Simulation summary

SrAgSF (P4/nmm, No. 129), O(F) defect
functional: hybrid DFT (HSE06)
remark: further charges may be stable; The perfect crystal gains by a distortion that a defect or a carrier set off in another calculation, so it is probably unstable at 0 K, and these numbers are for the undistorted form
trap level Et − Ev (-1/0): 0.05 eV
trap depth Ec − Et (-1/0): 2.27 eV

InGa7N8 (Cm, No. 8), Mg(In) defect
functional: DD-RSH-CAM
trap level Et − Ev (-1/0): 0.12 eV
trap depth Ec − Et (-1/0): 2.94 eV